Calculated properties

Within r2SCAN meta-GGA, AlV3O9 (space group C2/c) is found to have a valence-band separation Ev1 − Ev2 of 0.04 eV.
A thin (001)-oriented layer of Au3 Pd4 (parent-cubic {110} orientation, thickness of about 10 Å, with replacement of the outermost palladium by platinum) was studied in OFR2, where its work function Φ equals 5.17 eV.
Cr3 Mg1 O9 (space group Cc, no. 9) was studied in r2SCAN+U, where its elastic stiffness C46 equals 3.3 GPa.
Ca1 Ga6 Zn1 (space group P4/mmm, no. 123) was studied in r2SCAN meta-GGA, where its ρλ along the worst axis equals 32.7 ×10⁻¹⁶ Ω m².
Within r2SCAN meta-GGA, Pt1 Ru1 Sc2 (space group P4/mmm, no. 123) is found to have a spectral width of the hyperbolic regime of 0.00 eV and a mean imaginary part of the interband dielectric function from 800 to 2500 nm of 47.
Within r2SCAN + spin-orbit coupling, As2 Pd1 Rb4 S8 (space group P1̄, no. 2) is found to have a r2SCAN band gap with spin-orbit coupling of 1.92 eV.
a (101̄1)-oriented Al4 Cu1 surface (space group R3̄m, no. 166) (film 4.9 angstroms in thickness) was studied in DFT-LDA, where its calculated band gap equals 0.00 eV.
Within r2SCAN with HSE06 band edges, Mg vacancy in MgGeAs2 (space group I-42d) (in the growth that favours it most) is found to have a defect formation energy at mid-gap of 1.57 eV.
amorphous Ge45Te55 was studied in r2SCAN+rVV10 (remark: a learned potential made the glass), where its mass density ρm equals 5.54 g/cc.
ScMn4Ga8 (space group I4/mmm) (double counting: fixed, bands: pbesol, kelvin: 600) was studied in PBEsol+DMFT at 600 K with a fixed double counting, where its magnetic-ion PDOS normalized to the total DOS at the poorer DMFT gap edge (0 when the gap is absent or determined by a wide band) equals 0.00 % and its DMFT average long-lived local moment per Mn atom equals 2.05 Bohr magnetons.
the orthorhombic GeAsSe (001)/tetragonal CsAuCl₃ (001) interface was studied in r2SCAN+rVV10, where its work per unit area to separate the interface into two free surfaces equals 0.17 J/m², its shortest nearest-neighbor distance across the interface equals 3.45 Å and its interfacial dipole energy equals 0.30 eV.
Within r2SCAN meta-GGA, B4 Cu1 Li6 O10 (space group P1, no. 1) is found to have a modulus of rigidity of 38.7 GPa, a Young's modulus E of 96.4 GPa, a Poisson's ratio ν of 0.24, a crystallographic density Dx of 2.63 g/cc, a hydrostatic bulk modulus of 45.4 GPa and a Ranganathan–Ostoja-Starzewski anisotropy index of 4.6.
A Na atom occupying a Ca lattice site (Na_Ca) in B2 Ca1 Li4 O6 (space group Pnnm, no. 58) was studied in r2SCAN with HSE06 band edges (remark: further charges may be stable), where its (-/0) acceptor level above the valence band equals 1.77 eV and its (-/0) acceptor level below the conduction band equals 4.91 eV.
Within HSE06 hybrid DFT, interstitial Sn in SnS2 (space group Fd-3m) is found to have a (2+/4+) transition level above the valence band of 0.83 eV and a (2+/4+) transition level below the conduction band of 1.24 eV.
Within DFT (PBEsol), Cd3 Hg1 S1 Se3 (space group Amm2, no. 38) (remark: doubtful: the gap is so narrow that the bands may be crossed or inverted) is found to have a calculated band gap of 0.09 eV.
Nb2 O6 Zr1 (space group P4₂/mnm, no. 136) (nonmagnetic calculation) was studied in r2SCAN meta-GGA, where its crystallographic density Dx equals 5.64 g/cc and its cohesion energy equals 6.98 eV atom⁻¹.
Within r2SCAN+rVV10, NiIn2Sb3 (space group Amm2) is found to have a volume per atom of 28.6 Å^3/atom.
Within PET-MAD-S 1.6+D3(BJ) (machine-learned potential), Bi2 Po3 (space group R3̄m, no. 166) is found to have a minimum optical phonon frequency ω_min at the Γ point (imaginary modes negative) of 32.90 cm⁻¹.
Ag2 Ge1 Rb2 S4 (space group C2/c, no. 15) was studied in r2SCAN+rVV10, where its Bader volume averaged over Rb sites equals 27.4 Å3, its Bader volume averaged over Ag sites equals 22.9 Å3, its Bader volume averaged over Ge sites equals 12.6 Å3 and its Bader volume averaged over S sites equals 29.5 Å3.
Within r2SCAN with HSE06 band edges, a vacant La site (Va_La) in Ga1 La1 O4 Sr1 (space group I4mm, no. 107) is found to have a zero-phonon energy for electron capture at a centre of charge -2 of 3.15 eV, an E_rel (e⁻ capture at q = -2) of 1.20 eV, an average vibrational quantum for electron capture by a centre of charge -2 of 45 meV, a HR factor S, lower limit (e⁻ capture, charge state -2) of 26.4, a classical ΔEb for nonradiative electron capture at charge -2 of 0.79 eV and an emission peak energy for radiative electron capture in charge state -2 of 1.95 eV.
Pt3 Sc5 (space group P6₃/mcm, no. 193) was studied in r2SCAN meta-GGA, where its nearest-neighbour Sc–Pt distance equals 2.77 Å and its nearest-neighbour Sc–Sc distance equals 2.79 Å.
Within GW (G₀W₀@r2SCAN), Hg1 Se2 Te3 Zn4 (space group R3m, no. 160) (-1.2% uniaxial deformation along [112̄0]) is found to have a calculated Eg (direct) of 0.603 eV.
Al2 Ge4 Y3 (space group C2/m, no. 12) was studied in r2SCAN meta-GGA, where its mean imaginary part of the interband dielectric function from 800 to 2500 nm equals 19.
WRh2 (space group Pnma) was studied in r2SCAN meta-GGA, where its CIELAB lightness L* equals 83, its CIELAB a* equals 0.00, its CIELAB yellow-blue coordinate b* equals 0.00 and its metric chroma C*ab equals 1.